## largely disordered Zn3W–amorphous ZrO2 interface, with 2 O/nm² at the interface
r2SCAN results
remark: a learned potential made the glass
electrode work function (WF) after interface cleavage: 4.732 eV
unrelaxed Wad: 2.298 J/m²

## Cd–amorphous ZrO2 interface
r2SCAN results
remark: a learned potential made the glass
electrode work function (WF) after interface cleavage: 3.86 eV
unrelaxed Wad: 0.419 J/m²

## CrCu–amorphous ZrO2 interface
r2SCAN results
remark: a learned potential made the glass
electrode work function (WF) after interface cleavage: 4.13 eV
unrelaxed Wad: 1.67 J/m²

## largely disordered Sc3Tl–amorphous HfO2 interface
r2SCAN results
remark: a learned potential made the glass
electrode work function (WF) after interface cleavage: 3.163 eV
unrelaxed Wad: 4.087 J/m²

## Mo3Y–amorphous ZrO2 interface
r2SCAN results
remark: a learned potential made the glass
electrode work function (WF) after interface cleavage: 3.19 eV
unrelaxed Wad: 3.64 J/m²

## largely disordered Y3Nb on amorphous Al2O3
r2SCAN results
remark: a learned potential made the glass
electrode work function (WF) after interface cleavage: 2.936 eV
unrelaxed Wad: 3.774 J/m²

## crystalline Cr3Al–amorphous Al2O3 interface, with 2 O/nm² at the interface
r2SCAN results
remark: a learned potential made the glass
electrode work function (WF) after interface cleavage: 4.726 eV
unrelaxed Wad: 2.061 J/m²

## W3N–amorphous HfSiO4 interface
r2SCAN results
remark: a learned potential made the glass
electrode work function (WF) after interface cleavage: 4.23 eV
unrelaxed Wad: 1.44 J/m²

## crystalline MoAlC2–amorphous HfSiO4 interface, with 2 O/nm² at the interface
r2SCAN results
remark: a learned potential made the glass
electrode work function (WF) after interface cleavage: 4.758 eV
unrelaxed Wad: 1.744 J/m²

## crystalline NbSc–amorphous Al2O3 interface, with 4.5 O/nm² at the interface
r2SCAN results
remark: a learned potential made the glass
electrode work function (WF) after interface cleavage: 3.070 eV
unrelaxed Wad: 3.111 J/m²

## largely disordered Ba3Al–amorphous HfO2 interface, with 4.5 O/nm² at the interface
r2SCAN results
remark: a learned potential made the glass
electrode work function (WF) after interface cleavage: 2.624 eV

## crystalline Ti3TaN4 on amorphous HfO2 with 4.5 O/nm² between them
r2SCAN results
remark: a learned potential made the glass
electrode work function (WF) after interface cleavage: 6.173 eV

## OsRu–amorphous ZrO2 interface
r2SCAN results
remark: a learned potential made the glass
electrode work function (WF) after interface cleavage: 4.665 eV
unrelaxed Wad: 2.411 J/m²

## FeMo–amorphous ZrO2 interface
r2SCAN results
remark: a learned potential made the glass
electrode work function (WF) after interface cleavage: 4.119 eV
unrelaxed Wad: 3.116 J/m²

## Sb3Ta–amorphous HfSiO4 interface
r2SCAN results
remark: a learned potential made the glass
electrode work function (WF) after interface cleavage: 4.41 eV
unrelaxed Wad: 0.171 J/m²

## Ta3Co–amorphous ZrO2 interface
r2SCAN results
remark: a learned potential made the glass
electrode work function (WF) after interface cleavage: 4.076 eV
unrelaxed Wad: 3.924 J/m²

## Zn3Sn–amorphous Al2O3 interface
r2SCAN results
remark: a learned potential made the glass
electrode work function (WF) after interface cleavage: 4.244 eV
unrelaxed Wad: 0.647 J/m²

## CoSi3–amorphous HfO2 interface
r2SCAN results
remark: a learned potential made the glass
electrode work function (WF) after interface cleavage: 4.79 eV
unrelaxed Wad: 1.81 J/m²

## AuW–amorphous HfO2 interface
r2SCAN results
remark: a learned potential made the glass
electrode work function (WF) after interface cleavage: 4.58 eV
unrelaxed Wad: 0.936 J/m²

## Ru3Mg on amorphous Al2O3
r2SCAN results
remark: a learned potential made the glass
electrode work function (WF) after interface cleavage: 3.357 eV
unrelaxed Wad: 2.010 J/m²